Simulation summary

crystal & symmetry & method & λ (r2SCAN, 0.1 holes/atom) & r2SCAN logarithmically averaged phonon energy ħω_log at a doping of 0.1 holes per atom [meV] & T$_{c}$ (anisotropic, r2SCAN, 0.1 holes/atom) [K] & r2SCAN superconducting transition temperature at a doping of 0.1 holes per atom [K] \\
\hline
Ag2AlBSe4 & I-4 & r2SCAN & 0.38 & 11.4 & 0.4 & 0.3 \\